Simulation summary

BiIn (I4_1md) was studied in r2SCAN, where its density equals 8.63 g/cc, its E_compound − E_competing phases equals 191 meV/atom, its cohesive energy per atom equals 2.24 eV/atom and its DOS at the Fermi level equals 0.47 per eV per atom.

HfTe2O6 (P2_1/c) was studied in r²SCAN+rVV10, where its density equals 7.23 g/cc, its E_compound − E_competing phases equals 33 meV/atom and its cohesive energy per atom equals 5.22 eV/atom.